When a missing Ga atom in CaGa2O4 (Pna2_1) (Wyckoff position 4a (0.15, 0.24, 0.35)) is calculated with HSE06, the triple donor level (3+/2+) above Ev is 0.86 eV, the triple donor level (3+/2+) below Ec is 4.01 eV, the double donor level (2+/1+) above Ev is 0.94 eV, the double donor level (2+/1+) below Ec is 3.93 eV, the transition level (1+/1-) above Ev is 2.40 eV and the transition level (1+/1-) below Ec is 2.47 eV.